HSE06 with spin–orbit coupling gives n-type carriers in copper(I) dicyanamide (CuC2N3) (Cmcm, orthorhombic) a (PF/τ)_max (300 K) of 7.2 ×10¹⁰ W/(m K² s), a (PF/τ)_max (600 K) of 22 ×10¹⁰ W/(m K² s) and a (PF/τ)_max (900 K) of 43 ×10¹⁰ W/(m K² s).
r2SCAN with spin–orbit coupling predicts that hole-type charge carriers in Ag3Sc(PO4)2 (C2/m, monoclinic) (remark: The holes are so heavy that they may hop rather than move in bands, which the calculation assumes) has a (PF/τ)_max (300 K) of 12 ×10¹⁰ W/(m K² s), a (PF/τ)_max (600 K) of 11 ×10¹⁰ W/(m K² s) and a (PF/τ)_max (900 K) of 8.4 ×10¹⁰ W/(m K² s).
HSE06 with spin–orbit coupling predicts that n-type carriers in BaGe7P12 (R-3, rhombohedral) has a (PF/τ)_max (300 K) of 27 ×10¹⁰ W/(m K² s), a (PF/τ)_max (600 K) of 37 ×10¹⁰ W/(m K² s) and a (PF/τ)_max (900 K) of 42 ×10¹⁰ W/(m K² s).
r2SCAN with spin–orbit coupling gives n-type carriers in BaTa2O3(PO4)2 (R-3m, rhombohedral) a (PF/τ)_max (300 K, abs(S) ≥ 100 μV/K) of 4.7 ×10¹⁰ W/(m K² s).
HSE06 with spin–orbit coupling gives n-type carriers in Zr2NiRuBi2 (I-42d, tetragonal) a (PF/τ)_max (300 K) of 6.2 ×10¹⁰ W/(m K² s), a (PF/τ)_max (600 K) of 17 ×10¹⁰ W/(m K² s) and a (PF/τ)_max (900 K) of 30 ×10¹⁰ W/(m K² s).
r2SCAN with spin–orbit coupling predicts that hole-type charge carriers in InAlO2 (R-3m, rhombohedral) (remark: The undoped crystal's own electrons and holes change the coefficient by 10 μV/K or more up to 10¹⁸ per cm³ at 300 K, up to 10¹⁹ at 600 K and up to 10¹⁹ at 900 K, and the second set's often at heavier doping and lower temperature too. Those values hang on the gap, and on giving electrons and holes the same relaxation time. r2SCAN usually makes a gap too narrow. HSE06 gives these bands a gap of 0.38 eV) has a (PF/τ)_max (300 K) of 17 ×10¹⁰ W/(m K² s), a (PF/τ)_max (600 K) of 29 ×10¹⁰ W/(m K² s) and a (PF/τ)_max (900 K) of 33 ×10¹⁰ W/(m K² s).
HSE06 with spin–orbit coupling gives hole-type charge carriers in PtSeS (P3m1, trigonal) a (PF/τ)_max (300 K, abs(S) ≥ 100 μV/K) of 5.5 ×10¹⁰ W/(m K² s).
r2SCAN with spin–orbit coupling gives n-type carriers in GaAl2As3 (Cc, monoclinic) a (PF/τ)_max (300 K) of 15 ×10¹⁰ W/(m K² s), a (PF/τ)_max (600 K) of 49 ×10¹⁰ W/(m K² s) and a (PF/τ)_max (900 K) of 92 ×10¹⁰ W/(m K² s).
HSE06 with spin–orbit coupling gives electrons in SrLa4ON4 (I4/m) a (PF/τ)_max (300 K) of 10 ×10¹⁰ W/(m K² s), a (PF/τ)_max (600 K) of 30 ×10¹⁰ W/(m K² s) and a (PF/τ)_max (900 K) of 51 ×10¹⁰ W/(m K² s).
HSE06 with spin–orbit coupling predicts that holes in SrCa(O2)2 (C2) has a (PF/τ)_max (300 K) of 7.5 ×10¹⁰ W/(m K² s), a (PF/τ)_max (600 K) of 24 ×10¹⁰ W/(m K² s) and a (PF/τ)_max (900 K) of 34 ×10¹⁰ W/(m K² s).
r2SCAN with spin–orbit coupling gives n-type carriers in AgBiOS (P4/nmm, tetragonal) (remark: The undoped crystal's own electrons and holes change the coefficient by 10 μV/K or more up to 10¹⁸ per cm³ at 900 K, and the second set's often at heavier doping and lower temperature too. Those values hang on the gap, and on giving electrons and holes the same relaxation time. r2SCAN usually makes a gap too narrow. HSE06 gives these bands a gap of 1.12 eV) a (PF/τ)_max (300 K) of 2.3 ×10¹⁰ W/(m K² s), a (PF/τ)_max (600 K) of 7.3 ×10¹⁰ W/(m K² s) and a (PF/τ)_max (900 K) of 14 ×10¹⁰ W/(m K² s).
HSE06 gives n-type carriers in DyBi2O4Cl (P4/mmm, tetragonal) a (PF/τ)_max (300 K) of 2.3 ×10¹⁰ W/(m K² s), a (PF/τ)_max (600 K) of 6.5 ×10¹⁰ W/(m K² s) and a (PF/τ)_max (900 K) of 12 ×10¹⁰ W/(m K² s).
r2SCAN with spin–orbit coupling gives hole-type charge carriers in Sr2HfZrO6 (Fm-3m, cubic) a (PF/τ)_max (300 K) of 33 ×10¹⁰ W/(m K² s), a (PF/τ)_max (600 K) of 68 ×10¹⁰ W/(m K² s) and a (PF/τ)_max (900 K) of 92 ×10¹⁰ W/(m K² s).
HSE06 with spin–orbit coupling gives hole-type charge carriers in TiGe2O6 (C2/c, monoclinic) a (PF/τ)_max (300 K) of 14 ×10¹⁰ W/(m K² s), a (PF/τ)_max (600 K) of 20 ×10¹⁰ W/(m K² s) and a (PF/τ)_max (900 K) of 21 ×10¹⁰ W/(m K² s).
HSE06 with spin–orbit coupling gives hole-type charge carriers in hexagonal antiperovskite Ba3BiN a (PF/τ)_max (300 K) of 3.5 ×10¹⁰ W/(m K² s), a (PF/τ)_max (600 K) of 9.5 ×10¹⁰ W/(m K² s) and a (PF/τ)_max (900 K) of 18 ×10¹⁰ W/(m K² s).
HSE06 with spin–orbit coupling gives n-type carriers in C6H6AgClN4O4 (P-1, triclinic) a (PF/τ)_max (300 K) of 12 ×10¹⁰ W/(m K² s), a (PF/τ)_max (600 K) of 19 ×10¹⁰ W/(m K² s) and a (PF/τ)_max (900 K) of 20 ×10¹⁰ W/(m K² s).